Ca2 Ga2 Si1 [C2/m, #12] was studied in r2SCAN meta-GGA, where its ε_2 at 3 eV excluding the intraband (Drude) term equals 12 and its ε_2 at 5 eV excluding the intraband (Drude) term equals 6.7.

Ga1 Sb1 Zr4 [P4/mcc, #124] was studied in r2SCAN meta-GGA, where its ε_2 at 3 eV excluding the intraband (Drude) term equals 14 and its ε_2 at 5 eV excluding the intraband (Drude) term equals 9.5.

Cu2 P2 Sr1 [I4/mmm, #139] was studied in r2SCAN meta-GGA, where its ε_2 at 3 eV excluding the intraband (Drude) term equals 14 and its ε_2 at 5 eV excluding the intraband (Drude) term equals 8.9.

Cd1 Ga1 Li3 [P2_1/m, #11] was studied in r2SCAN meta-GGA, where its ε_2 at 0.5 eV excluding the intraband (Drude) term equals 35, its ε_2 at 0.75 eV excluding the intraband (Drude) term equals 32, its ε_2 at 1 eV excluding the intraband (Drude) term equals 21, its ε_2 at 1.25 eV excluding the intraband (Drude) term equals 15, its ε_2 at 1.5 eV excluding the intraband (Drude) term equals 13 and its ε_2 at 2 eV excluding the intraband (Drude) term equals 15.

cubic Laves phase UOs2 was studied in r2SCAN meta-GGA, where its ε_2 at 3 eV excluding the intraband (Drude) term equals 22 and its ε_2 at 5 eV excluding the intraband (Drude) term equals 12.

Au2 Ca1 Pd5 [I4/mmm, #139] was studied in r2SCAN meta-GGA, where its ε_2 at 3 eV excluding the intraband (Drude) term equals 9.5 and its ε_2 at 5 eV excluding the intraband (Drude) term equals 5.0.

Within r2SCAN meta-GGA, Mn4 Rh1 Ta5 [P4/mmm, #123] is found to have an ε_2 at 0.5 eV excluding the intraband (Drude) term of 64, an ε_2 at 0.75 eV excluding the intraband (Drude) term of 47, an ε_2 at 1 eV excluding the intraband (Drude) term of 24, an ε_2 at 1.25 eV excluding the intraband (Drude) term of 25, an ε_2 at 1.5 eV excluding the intraband (Drude) term of 26 and an ε_2 at 2 eV excluding the intraband (Drude) term of 31.

Within r2SCAN meta-GGA, La1 S4 Y3 [Cmmm, #65] is found to have an ε_2 at 0.5 eV excluding the intraband (Drude) term of 13, an ε_2 at 0.75 eV excluding the intraband (Drude) term of 4.5, an ε_2 at 1 eV excluding the intraband (Drude) term of 2.4, an ε_2 at 1.25 eV excluding the intraband (Drude) term of 1.9, an ε_2 at 1.5 eV excluding the intraband (Drude) term of 1.5 and an ε_2 at 2 eV excluding the intraband (Drude) term of 1.8.

Ga3 Mg1 Sn1 [Pmmn, #59] was studied in r2SCAN meta-GGA, where its ε_2 at 0.5 eV excluding the intraband (Drude) term equals 177, its ε_2 at 0.75 eV excluding the intraband (Drude) term equals 95, its ε_2 at 1 eV excluding the intraband (Drude) term equals 72, its ε_2 at 1.25 eV excluding the intraband (Drude) term equals 60, its ε_2 at 1.5 eV excluding the intraband (Drude) term equals 49 and its ε_2 at 2 eV excluding the intraband (Drude) term equals 32.

Ti3Ag [Pm-3n] was studied in r2SCAN meta-GGA, where its ε_2 at 3 eV excluding the intraband (Drude) term equals 11 and its ε_2 at 5 eV excluding the intraband (Drude) term equals 5.7.

Au1 O3 Sr2 [Immm, #71] was studied in r2SCAN meta-GGA, where its ε_2 at 0.5 eV excluding the intraband (Drude) term equals 0.00, its ε_2 at 0.75 eV excluding the intraband (Drude) term equals 0.00, its ε_2 at 1 eV excluding the intraband (Drude) term equals 0.00, its ε_2 at 1.25 eV excluding the intraband (Drude) term equals 0.00, its ε_2 at 1.5 eV excluding the intraband (Drude) term equals 0.02 and its ε_2 at 2 eV excluding the intraband (Drude) term equals 0.18.

Within r2SCAN meta-GGA, YCo2P2 [P4/nmm] is found to have an ε_2 at 3 eV excluding the intraband (Drude) term of 10 and an ε_2 at 5 eV excluding the intraband (Drude) term of 9.0.